Calculated properties

Within r2SCAN, Sc4IrPd2Ag in R-3m is found to have a number of electrons in occupied 3d states per Sc atom of 1.8, an occupied Sc 3d band center relative to the Fermi level of -2.42 eV, a number of electrons in occupied 5d states per Ir atom of 8.1, an occupied Ir 5d band center relative to the Fermi level of -2.99 eV, a number of electrons in occupied 4d states per Pd atom of 9.3 and an occupied Pd 4d band center relative to the Fermi level of -3.63 eV.